First-principles data

Compound & Symmetry & Case & Method & Remark & Result \\
\hline
ScZrCu2Ga2 & P-6m2 & - & r2SCAN meta-GGA & - & electron-phonon resistivity at 300 K 89.2 uOhm cm \\
bismuth cadmium plutonium oxide (BiCdPuO$_6$) & P$\bar{3}$1c, trigonal & - & r2SCAN+U & - & hull distance 179 meV/atom; crystallographic density D$_x$ 8.36 g/cm3 \\
CaAg$_2$ intermetallic & P6/mmm, hexagonal & - & r2SCAN meta-GGA & - & optical absorption per unit volume of a small spherical particle in water between 400 and 700 nm 31 μm²/μm³; optical absorption per unit volume of a small spherical particle in water between 700 and 1350 nm 7.2 μm²/μm³ \\
Al$_2$Ga$_2$S$_7$Sr$_2$Te & Cm, monoclinic & - & r2SCAN meta-GGA & - & volume per atom 25.0 Å³ per atom \\
calcium yttrium manganese germanide (CaYMn$_4$Ge$_4$) & P4/mmm, tetragonal & - & PBEsol+DMFT at 600 K with a fixed double counting & - & magnetic-ion contribution to the states at the poorer edge of the DMFT gap (0 if there is no gap or a wide band sets it) 0.00 % \\
Sr$_2$Pt$_2$In$_3$ intermetallic & C2/m, monoclinic & - & r2SCAN meta-GGA & - & N(E$_F$) with SOC 0.39 per eV per atom \\
Mg$_5$ZrAg$_6$ intermetallic & Immm, orthorhombic & - & r2SCAN meta-GGA & - & volume per atom 18.5 Å³ per atom \\
C$_2$H$_9$N$_4$NaO$_3$S & P$\bar{1}$, triclinic & - & r2SCAN+rVV10 & - & modulus of rigidity (G) 8.7 GPa; Young's modulus (Y) 23.0 GPa; negative ratio of transverse to axial strain 0.33; crystallographic density D$_x$ 1.65 g/cm3; bulk modulus of elasticity 20.6 GPa; elastic anisotropy (universal index) 2.3 \\
orthorhombic Y$_3$Ge$_5$(001) on a hexagonal Ru(10$\bar{1}$0) substrate & - & - & r2SCAN+rVV10 & - & W$_{sep}$ 3.88 J/m^2; minimum distance across the interface d$_{min}$ 2.41 Å; ΔΦ (Y$_3$Ge$_5$ relative to Ru) -0.49 eV \\
Al$_5$P$_3$S$_3$ & Pmm2, orthorhombic & - & r2SCAN meta-GGA & - & aluminum 3p occupation number per atom 1.7; phosphorus 3p occupation number per atom 4.0; phosphorus 3p band centre (filled states only, valence band top at zero) -2.72 eV; sulfur 3p occupation number per atom 4.7; sulfur 3p band centre (filled states only, valence band top at zero) -2.85 eV \\
LaIr2AsSi & I4mm & - & DFT (PBEsol) & - & volume per atom 17.6 Å³ per atom \\
Zr$_3$Co$_2$Au intermetallic & P4/mmm, tetragonal & - & r2SCAN meta-GGA & - & N(E$_F$) with SOC 0.63 per eV per atom \\
Si$_{2.611}$Te$_{0.389}$N$_4$ & P6$_3$/m, hexagonal & randomly substituted solid solution & r2SCAN meta-GGA & The cell didn't keep the structure that is given, since its atoms moved up to 1.3 Å from their sites, so its values are those of a distorted form & avg. interatomic distance for bonded Si–N pairs 1.75 Å; avg. interatomic distance for bonded Te–N pairs 2.13 Å \\
magnesium indium telluride (MgIn$_2$Te$_4$) & I$\bar{4}$, tetragonal & - & r2SCAN+rVV10 & - & bulk modulus of elasticity 27.6 GPa \\
barium tungsten selenide (BaWSe$_3$) & Pm$\bar{3}$m, cubic & - & DFT (PBEsol) & - & volume per atom 24.7 Å³ per atom \\
uranium molybdenum boride (UMoB$_4$) & Cmmm, orthorhombic & - & r2SCAN meta-GGA & - & volume per atom 10.6 Å³ per atom \\